Crystal  Space group  Functional  Convex hull distance ΔE_hull [meV atom⁻¹]  Energy of cohesion [eV/atom]  D(EF) [per eV per atom]  Sommerfeld constant without mass enhancement [mJ/(mol K²)]  Density [g/cc]  Formation energy with SOC [eV/atom]
TiIrZn2  P21/m  DFT-r2SCAN  40  4.19  0.37  3.48  10.74  -0.493
Sr2PdAu4Ge3  P-4m2  DFT-r2SCAN  79  3.81  0.43  10.2  9.99  -0.524